Calculated properties

- BaLaCuS3 (Pnma): r2SCAN+rVV10 energy above hull 14 meV/atom, cohesive energy 5.31 eV/atom, density 4.89 g/cm³
- TaNb4Cu4Si4 (I4/m): r2SCAN meta-GGA (remark: metallic, and in good metals electrons carry most of the heat) bulk over shear modulus 1.77, longitudinal sound speed 6.48 km/s, transverse sound speed 3.68 km/s, mean sound speed 4.09 km/s, Debye temperature 502 K, minimum lattice thermal conductivity 1.3 W/(m K)
- IrPtGe (F-43m): r2SCAN meta-GGA interband ε2 (0.5 eV) 19, interband ε2 (0.75 eV) 15, interband ε2 (1 eV) 17, interband ε2 (1.25 eV) 17, interband ε2 (1.5 eV) 17, interband ε2 (2 eV) 19
- glassy La0.52Hf0.48O1.74: r2SCAN+rVV10 (remark: a learned potential made the glass; this method failed its lab check; its conductivities tend to be low) Allen-Feldman thermal conductivity (600 K) 0.829 W/(m K)
- Sc8C4N (R-3m), oxygen-for-nitrogen substitution, 1 in 4: r2SCAN meta-GGA lattice constant a 6.628 Å, lattice constant c 16.19 Å, mean distance from the doped site to its 6 nearest neighbours 2.377 Å, change in volume per atom -0.203 %
- HgZn4Te5 (I-4m2), at 6 GPa: r2SCAN meta-GGA lowest optical phonon at the zone centre (negative if imaginary) 10.38 cm⁻¹
- MgPt7Sb2P2 (I4/mmm): r2SCAN meta-GGA states at the Fermi level per eV per atom of its element (Pt 5d) 0.30, states at the Fermi level per eV per atom of its element (Sb 5s) 0.062, states at the Fermi level per eV per atom of its element (Sb 5p) 0.45, states at the Fermi level per eV per atom of its element (P 3p) 0.48
- RbPuP2S7 (P21/c): r2SCAN meta-GGA electron mass (normal to the ab plane) 40 m_e
- TlAgBe2F6 (C2/c): r2SCAN meta-GGA electron mass (at 2° from the normal to the ab plane) 0.84 m_e, electron mass (along b) 0.99 m_e, electron mass (at 2° from a) 1.5 m_e
- indium antimonate (P21/c), antimony on the indium site: r2SCAN with HSE06 band edges (remark: further charges may be stable) transition level above valence band (+2/+1) 2.64 eV, transition level below conduction band (+2/+1) 0.10 eV, transition level above valence band (+1/0) 2.71 eV, transition level below conduction band (+1/0) 0.02 eV
- K4ZnF6 (R-3c): r2SCAN meta-GGA magnetic moment 0.00 μB/atom
- Th6PdSb2 (P-62m): r2SCAN+rVV10 resistivity times mean free path along worst axis 30.1 ×10⁻¹⁶ Ω m²